First-principles data

We ran r²SCAN on Ru$_{5}$NiZr$_{6}$ [Immm, #71] and found that its Zr–Ni nearest-neighbor distance is 2.81 Å and its Zr–Ru nearest-neighbor distance is 2.81 Å.
We ran r²SCAN on CuMgCa$_{2}$Ba [P4/mmm, #123] and found that its Mg–Cu nearest-neighbor distance is 2.66 Å, its Ca–Cu nearest-neighbor distance is 2.84 Å and its Ba–Ca nearest-neighbor distance is 3.89 Å.
We ran r2SCAN+rVV10 on C$_{14}$H$_{12}$MnN$_{2}$O$_{6}$ [P2$_{1}$/c, #14] and found that its H–O nearest-neighbor distance is 0.98 Å, its H–C nearest-neighbor distance is 1.08 Å, its C–O nearest-neighbor distance is 1.25 Å, its nearest-neighbour spacing d(N–N) is 1.26 Å, its nearest-neighbour spacing d(C–C) is 1.38 Å and its Mn–O nearest-neighbor distance is 2.13 Å.
When half-Heusler CoVGe is calculated with r²SCAN, the Co–Ge nearest-neighbor distance is 2.37 Å and the V–Co nearest-neighbor distance is 2.37 Å.
When TiMnTe$_{4}$ [C2/m, #12] is calculated with r2SCAN+rVV10, the Mn–Te nearest-neighbor distance is 2.72 Å and the Ti–Te nearest-neighbor distance is 2.74 Å.
We ran r²SCAN on MoTiN$_{2}$ [Pmmn, #59] and found that its Mo–N nearest-neighbor distance is 2.13 Å and its Ti–N nearest-neighbor distance is 2.13 Å.
When PdCa$_{2}$Ge [P2$_{1}$/m, #11] is calculated with r²SCAN, the Pd–Ge nearest-neighbor distance is 2.51 Å and the Ca–Pd nearest-neighbor distance is 2.88 Å.
We ran r²SCAN on Sn$_{2}$KCs$_{2}$F$_{7}$ [C2/m, #12] and found that its Sn–F nearest-neighbor distance is 2.05 Å, its Cs–F nearest-neighbor distance is 2.84 Å and its K–F nearest-neighbor distance is 2.95 Å.
We ran r2SCAN+U on CuMgPu₂O₈ [No. 65] and found that its Cu–O nearest-neighbor distance is 1.89 Å, its Pu–O nearest-neighbor distance is 1.89 Å and its Mg–O nearest-neighbor distance is 1.96 Å.
When Sc$_{2}$La$_{2}$Ge$_{2}$C [I4/mmm, #139] is calculated with r²SCAN, the Sc–C nearest-neighbor distance is 2.25 Å, the La–C nearest-neighbor distance is 2.63 Å and the Sc–Ge nearest-neighbor distance is 3.01 Å.
When MgLa$_{3}$C [Pm$\bar{3}$m, #221] is calculated with r²SCAN, the La–C nearest-neighbor distance is 2.65 Å and the La–Mg nearest-neighbor distance is 3.75 Å.
When W$_{2}$Nb [Fmmm, #69] is calculated with r²SCAN, the nearest-neighbour spacing d(W–W) is 2.72 Å and the nearest-neighbour spacing d(Nb–Nb) is 2.77 Å.
We ran r²SCAN on V12CoSn3 [Pmmm] and found that its nearest-neighbour spacing d(V–V) is 2.21 Å, its V–Co nearest-neighbor distance is 2.57 Å and its V–Sn nearest-neighbor distance is 2.72 Å.
We ran r²SCAN on Y3ScIn12 [P4/mmm] and found that its nearest-neighbour spacing d(In–In) is 3.17 Å, its Sc–In nearest-neighbor distance is 3.17 Å and its Y–In nearest-neighbor distance is 3.24 Å.
We ran r2SCAN+rVV10 on LaSb$_{3}$ [Pm$\bar{3}$m, #221] and found that its La–Sb nearest-neighbor distance is 3.40 Å.
We ran r²SCAN on Bi$_{2}$CoTi$_{6}$ [P$\bar{6}$2m, #189] and found that its Ti–Co nearest-neighbor distance is 2.43 Å and its Ti–Bi nearest-neighbor distance is 2.90 Å.
We ran r²SCAN on Pd$_{7}$LaAs$_{2}$ [I4/mmm, #139] and found that its Pd–As nearest-neighbor distance is 2.51 Å and its La–Pd nearest-neighbor distance is 2.95 Å.
When Ti3Rh2Au [P4/mmm] is calculated with r²SCAN, the Ti–Rh nearest-neighbor distance is 2.63 Å and the Ti–Au nearest-neighbor distance is 2.87 Å.
When Rb3Ce(PO4)2 [P-3m1] is calculated with r2SCAN+U, the P–O nearest-neighbor distance is 1.51 Å, the Ce–O nearest-neighbor distance is 2.37 Å and the Rb–O nearest-neighbor distance is 2.69 Å.
We ran r²SCAN on Zn$_{2}$Cu$_{2}$La$_{3}$P$_{4}$ [P$\bar{3}$m1, #164] and found that its Cu–P nearest-neighbor distance is 2.33 Å, its Zn–P nearest-neighbor distance is 2.41 Å, its La–P nearest-neighbor distance is 3.05 Å and its La–Cu nearest-neighbor distance is 3.14 Å.
When AuCo$_{4}$Se$_{8}$ [F$\bar{4}$3m, #216] is calculated with r²SCAN, the Co–Se nearest-neighbor distance is 2.36 Å and the Au–Se nearest-neighbor distance is 2.47 Å.
When InSc$_{2}$Y [I$\bar{4}$m2, #119] is calculated with r²SCAN, the Sc–In nearest-neighbor distance is 3.27 Å and the Y–Sc nearest-neighbor distance is 3.27 Å.
When La2HfRh4Ge3 [P-4m2] is calculated with r²SCAN, the Rh–Ge nearest-neighbor distance is 2.49 Å, the Hf–Rh nearest-neighbor distance is 2.63 Å and the La–Ge nearest-neighbor distance is 3.23 Å.
We ran r²SCAN on RhF$_{3}$ [Fd$\bar{3}$m, #227] and found that its Rh–F nearest-neighbor distance is 1.98 Å.